Computed values

* inverse spinel magnesium indium oxide (P4₁22), (001) surface plane, against: GaN: band alignment (HSE06, as a correction to r2SCAN) (remark: about 0.4 eV more on a face of like energy) HSE06 valence band offset (hole barrier) from GaN 0.71 eV